DFT results

According to rev-vdW-DF2, Al8Pt4RhIr [P2/m, #10] has a unit cell volume (Z = 1) of 213.9 Å³. At the DFT (LDA) level, HfSeH2 [R3m, #160] shows a unit cell volume (hexagonal axes, 12 atoms) of 135.8 Å³. At the GFN1-xTB (tight binding) level, B2Al5P2As5 [R3m] shows a unit cell volume (hexagonal axes, 42 atoms) of 802.5 Å³. According to DFT-r2SCAN, GaCu4Pt [P-3m1, #164] has a unit cell volume (Z = 1) of 75.90 Å³. According to DFT-r2SCAN, Cu2AgO4 [Imma, #74] has a unit cell volume (28 atoms) of 354.5 Å³. According to DFT (LDA), BP [P63/mmc, #194] has a unit cell volume of 61.59 Å³ and a number of atoms in the cell of 4. According to GFN1-xTB (tight binding), Al3InP2As2 [Amm2, #38] has a unit cell volume (16 atoms) of 361.2 Å³ and a volume per atom of 22.57 Å³. According to HISS, YCaSeS [P4mm, #99] has a unit cell volume (8 atoms) of 184.5 Å³.